1. Ag$_4$Ba$_7$Ge$_6$ in No. 65: PBE unit cell volume 1070 Å³, number of formula units Z 2
2. NiZrSi in No. 62: PBE unit cell volume 180.1 Å³, number of atoms in the cell 12
3. zinc-blende GaN in F-43m: LDA unit cell volume 88.78 Å³, number of atoms in the cell 8
4. Ta8Ag3Au in P1: PBEsol (remark: doubtful: it relaxed to a cell whose proportions differ from the given one's by over 8%) unit cell volume 209.6 Å³, number of formula units Z 1, volume per atom 17.47 Å³
5. Zr5Ge3 in I4/mcm: r2SCAN unit cell volume (32 atoms) 632.6 Å³
6. PbSiGe$_2$ in No. 115: optB88-vdW unit cell volume (4 atoms) 111.0 Å³
7. Zn$_3$CuLi$_2$Rb$_3$TeS$_5$ in No. 44: r2SCAN+rVV10 unit cell volume 665.4 Å³, number of formula units Z 2
8. B2 InY: PBEsol unit cell volume (2 atoms) 50.93 Å³, volume per atom 25.47 Å³
9. Pb$_5$SSe$_3$Te in No. 107: vdW-DF-cx unit cell volume (20 atoms) 595.0 Å³
10. ZrRb$_2$ClI$_3$Br$_2$ in No. 8: optB86b-vdW unit cell volume 662.6 Å³, number of formula units Z 2
11. BeP2O6 in P21/c: r2SCAN unit cell volume (36 atoms) 417.6 Å³
12. Sn2SiSe3S in Cm: HSE06 unit cell volume (14 atoms) 436.3 Å³